DFT results

tetragonal CePt2P2 [I4/mmm] by PET-OMat-S (machine-learned potential) -> volume of the conventional unit cell (Z = 2) 173.7 Å³
tetragonal K2MnAs [P4/nmm] by DFT (r2SCAN) -> volume of the conventional unit cell 313.1 Å³, number of formula units Z 2
monoclinic Ag2HgSnSe2Te2 [C2] by hybrid DFT (HSE06) -> volume of the conventional unit cell 496.5 Å³, number of atoms in the cell 16
trigonal Nb3MoAl2C2 [P3m1] by DFT (r2SCAN) -> volume of the conventional unit cell 113.7 Å³, number of formula units Z 1
hexagonal GdTa2BeB5 [P63/mmc] by DFT (r2SCAN) -> volume of the conventional unit cell 185.0 Å³, number of formula units Z 2, volume per atom 10.28 Å³
Nb2O5 [I4/mmm] by DFT (PBE) -> volume of the conventional unit cell (Z = 2) 267.6 Å³, volume per atom 19.11 Å³
cubic K2MnH6 [Fm-3m] by hybrid DFT (HSE06) -> volume of the conventional unit cell 551.1 Å³, number of formula units Z 4, volume per atom 15.31 Å³
monoclinic Na2ScSbS4 [P2/m] by DFT (PBEsol) -> volume of the conventional unit cell 168.4 Å³, number of atoms in the cell 8, volume per atom 21.05 Å³
orthorhombic LaRhGe [Pnma] by DFT (PBEsol) -> volume of the conventional unit cell 239.9 Å³, number of formula units Z 4
Na3VS3Se [R3m] by DFT (r2SCAN) -> volume of the conventional unit cell (hexagonal axes) 967.7 Å³, number of atoms in the cell 24
rhombohedral Be2(BO3)F [R-3c] by DFT (r2SCAN) -> volume of the conventional unit cell (hexagonal axes, 42 atoms) 425.5 Å³
triclinic IBrCl [P1] by r²SCAN+rVV10 -> volume of the conventional unit cell 217.4 Å³, number of atoms in the cell 6
CrB-type ScGa by DFT (r2SCAN) -> volume of the conventional unit cell 159.4 Å³, number of atoms in the cell 8
cubic Ca3Zn3Te2O12 [Ia-3d] by hybrid DFT (HSE06) -> volume of the conventional unit cell 2000 Å³, number of atoms in the cell 160, volume per atom 12.50 Å³
orthorhombic CsAuHgTe2 [Cmme] by DFT (PBEsol) -> volume of the conventional unit cell 719.5 Å³, number of atoms in the cell 20
Pb3ZrTiSnO9 [Cm] by DFT (PBEsol) -> volume of the conventional unit cell (Z = 2) 406.9 Å³
orthorhombic LaY2Mg3Ir2Pt [Amm2] by DFT (r2SCAN) -> volume of the conventional unit cell 383.8 Å³, number of atoms in the cell 18
monoclinic K3La(PO4)2 [P21/m] by DFT (r2SCAN) -> volume of the conventional unit cell 409.1 Å³, number of atoms in the cell 28
trigonal Na2KAt3 [P-3m1] by DFT-LDA -> volume of the conventional unit cell 221.2 Å³, number of formula units Z 1
TaOI2 [C2/m] by HSE06+D3 -> volume of the conventional unit cell (16 atoms) 409.3 Å³
tetragonal CdAl2Te4 [P-42m] by SCAN0 -> volume of the conventional unit cell (7 atoms) 225.5 Å³
double perovskite MgLa2GeO6 by LDA+U -> volume of the conventional unit cell (hexagonal axes) 338.2 Å³, number of formula units Z 3, volume per atom 11.27 Å³
monoclinic Ga2Al2NP3 [Pm] by GFN1-xTB (tight binding) -> volume of the conventional unit cell (8 atoms) 157.9 Å³
orthorhombic SnPb3STeSe2 [Pmm2] by DFT (PBEsol) -> volume of the conventional unit cell 230.2 Å³, number of formula units Z 1